Simulation summary

[r2SCAN] C₁₂H₁₄N₂O₃ (P1̄, no. 2): r2SCAN band gap without spin-orbit coupling = 2.01 eV
[r2SCAN] Rb₃Na₂CeF₉ (P3̄m1, no. 164): r2SCAN band gap without spin-orbit coupling = 1.32 eV
[r2SCAN] SrBiTaO6 (P-31c): r2SCAN band gap without spin-orbit coupling = 2.15 eV
[r2SCAN] (NH₄)₂SnF₆ (P3̄m1, no. 164): r2SCAN band gap without spin-orbit coupling = 6.37 eV